Computed values

Within AMSET without the carriers' screening of phonons (r2SCAN's bands fitted to HSE06's, with spin-orbit coupling), Ag2ZnO2 (P41212) (temperature: 900, bands: hse06, carriers: electrons, doping: 19) is found to have a Seebeck coefficient calculated with AMSET at 900 K and an electron concentration of 10¹⁹ cm⁻³ of -349 μV/K, an AMSET power factor at 900 K and optimal electron doping of 6.9 μW/(cm K²), an AMSET-calculated best-axis power factor (PF) at 900 K, maximized over electron concentration of 8.6 μW/(cm K²), a thermoelectric power factor (PF) anisotropy ratio, best/worst axis, with electron doping optimised for the best axis (AMSET, T = 900 K) of 1.4 and a zT_max (n-type, 900 K, assumed κ_lat) of 0.43.
Within r2SCAN, Mg4RhCu3 (P4/mmm) is found to have a rigidity modulus of 33.9 GPa, a Young's modulus E of 90.0 GPa, a Poisson ratio of 0.33, a density of 5.40 g/cm³, a bulk modulus of elasticity of 87.6 GPa and an A^U of 5.7.
ordered Mg0.25Hg0.75Te (I-42m) was studied in r2SCAN + SOC (remark: The undoped crystal's own electrons and holes change the coefficient by 10 μV/K or more up to 10¹⁸ per cm³ at 300 K, up to 10¹⁹ at 600 K and up to 10¹⁹ at 900 K, and the second set's often at heavier doping and lower temperature too. Those values, of which some even have their sign reversed, hang on the gap, and on giving electrons and holes the same relaxation time. r2SCAN usually makes a gap too narrow. HSE06 gives these bands a gap of 0.54 eV), where its 300 K thermoelectric power (TEP) without doping equals -265 μV/K, its 600 K thermoelectric power (TEP) without doping equals -141 μV/K and its 900 K thermoelectric power (TEP) without doping equals -104 μV/K.
Y2ScNi2 (C2/m) was studied in r2SCAN, where its C11 equals 97.5 GPa, its C12 equals 61.3 GPa, its C13 equals 42.3 GPa, its C22 equals 103 GPa, its C23 equals 62.8 GPa and its C33 equals 109 GPa.
AgCuSn4 (P4/mmm) was studied in r2SCAN, where its density equals 7.496 g/cm³, its average nearest-neighbor distance equals 2.820 angstrom, its a-axis length equals 4.639 angstrom, its unit-cell edge length c equals 6.651 angstrom and its average Sn-site bond length (9 nearest neighbors) equals 3.076 angstrom.
BaSr2Po3 (P-3m1) was studied in r2SCAN+rVV10 shifted to the HSE06 gap, where its theoretical absorption onset relative to the band gap equals 0.41 eV, its E_onset (direct absorption, α = 10/μm) equals 2.67 eV, its direct absorption coefficient at 589 nm equals 0.00 per μm and its η_max of an ideal 0.5 μm thick solar cell (direct transitions only) equals 10.2 %.
Within r2SCAN, SrCoMnN2 (P2/c) is found to have a volume of 13.5 Å3/atom.
Within r2SCAN, Rh2TaIn (Pmmm) is found to have a principal EFG component V_zz at the Rh site of 4.92 ×10²¹ V/m², an asymmetry parameter η of the Rh EFG tensor of 0.70, a principal EFG component V_zz at the Ta site of 11.3 ×10²¹ V/m², an asymmetry parameter η of the Ta EFG tensor of 0.33, a modulus of the tantalum nuclear quadrupole coupling e²Qq/h of 868 MHz and a frequency of the uppermost Ta NQR line of 184 MHz.
V3C2P (P63/mmc) was studied in r2SCAN, where its wavelength of the dip in reflectivity equals 500 nm and its R at the reflectance dip equals 44 %.
P6/mmm TaB2(10-12) on Cmcm YBO3(100) was studied in r2SCAN+rVV10, where its shortest distance across the interface equals 2.12 angstrom and its interfacial dipole equals 2.04 eV.
Ge3N4 (P31c) was studied in r2SCAN, where its mean Bader basin volume V_Bader of Ge equals 8.5 Å^3 and its mean Bader basin volume V_Bader of N equals 15.2 Å^3.
Within r2SCAN+rVV10, Ba2Zn2I (R-3m) is found to have a width of the hyperbolic region of 0.00 eV and an average interband contribution to Im(ε) in the 800–2500 nm range of 19.
Eu2BiFeO7 (Imma) was studied in r2SCAN+U, where its plasma energy equals 0.86 eV, its v_F,rms equals 1.01 ×10⁵ m/s, its bulk resistivity × electron mean free path equals 89.5 ×10⁻¹⁶ Ω m², its minimum plasma frequency equals 0.49 eV, its ω_p,max equals 1.32 eV and its resistivity scaling figure of merit ρλ for the best axis equals 52.4 ×10⁻¹⁶ Ω m².
Within r2SCAN + SOC, holes in C16H16CdN6O8 (P-1) (remark: The holes are so heavy that they may hop rather than move in bands, which the calculation assumes) is found to have a maximum power factor per unit relaxation time (PF/τ) at room temperature of 1.3 ×10¹⁰ W/(m K² s), a maximum power factor per unit relaxation time (PF/τ) at 600 K of 2.5 ×10¹⁰ W/(m K² s) and a maximum power factor per unit relaxation time (PF/τ) at 900 K of 3.0 ×10¹⁰ W/(m K² s).
Pm-3m VRh3(110) on P6222 CrSi2(10-10) was studied in r2SCAN+rVV10, where its shortest distance across the interface equals 2.27 angstrom.
Ca4PdS6 (R-3c) was studied in PBEsol (remark: doubtful), where its static relative permittivity equals 30.2.
MgZrMn2Ge2 (P4mm) was studied in r2SCAN, where its worst-axis ρ_0λ equals 98.6 ×10⁻¹⁶ Ω m².
Within PBEsol, PbGe2 (I41/amd) (on the lattice of SnGe2) is found to have an electronic density of states near the Fermi level (within about 0.2 eV) of 0.153 states/eV per atom.
Within r2SCAN, double perovskite NaLa2RuO6 is found to have a total magnetic moment per atom of 0.00 μB/atom.
chalcopyrite-type zinc silicon phosphide was studied in r2SCAN, where its mean polar LO phonon energy equals 51 meV.
selenium dioxide (Pmc21) (+2% biaxial strain in the (010) plane) was studied in rev-vdW-DF2 (remark: doubtful: it relaxed to a cell whose proportions differ from the given one's by over 8%), where its theoretical E_gap equals 3.25 eV.
Within HSE06 + SOC, electrons in Cd3ZnTe4 (P-43m) is found to have a thermoelectric power (TEP) at 900 K with doping of 1e+18 per cubic centimetre of -355 μV/K and a thermoelectric power (TEP) at 900 K with doping of 1e+19 per cubic centimetre of -173 μV/K.
magnesium metavanadate (C2/m) (+0.8% biaxial strain in the (001) plane) was studied in r2SCAN, where its isotropically averaged refractive index n(λ → ∞) equals 1.965.
PdIn (P6/mmm) was studied in PBEsol, where its electronic density of states near the Fermi level (within about 0.2 eV) equals 0.412 states/eV per atom, its polarization-averaged intraband plasma energy equals 5.582 eV, its basal-plane Drude plasma energy ħω_p equals 3.421 eV, its unscreened plasma frequency along c equals 8.371 eV, its product of resistivity and electron mean free path, averaged over directions equals 13.91 10⁻¹⁶ Ω m² and its ρ_0λ within the basal plane equals 29.48 10⁻¹⁶ Ω m².